First-principles data

TiTaO$_4$ (I4$_1$md) was studied in r2SCAN+U, where its highest zone-centre vibrational wavenumber excluding the longitudinal-optical (LO) shift equals 848 cm-1, its fraction of the total IR intensity in the strongest line equals 24 %, its maximum IR mode intensity equals 2193 km/mol per formula unit and its summed intensity of all IR-active modes per unit volume equals 134.31 km/mol per Å³.